DFT results

MnPtS2Se2 [P2/m] | r2SCAN+rVV10 (remark: not the ground state) | volume of the unit cell (Z = 1) 121.4 Å³ | volume per atom 20.23 Å³
Ba2LaO6Sb [C2/m] | PBEsol | unit cell volume 320.2 Å³ | number of formula units Z 2 | volume per atom 16.01 Å³